{"formula": "tetragonal Al2 Ga2 Sr1", "sg": "No. 139", "xc": "DFT-r2SCAN", "Sr 4d PDOS at E_F (states/eV/Sr atom)": 0.22, "Ga 4s PDOS at E_F (states/eV/Ga atom)": 0.071, "Ga 4p PDOS at E_F (states/eV/Ga atom)": 0.22, "Al 3p PDOS at E_F (states/eV/Al atom)": 0.15}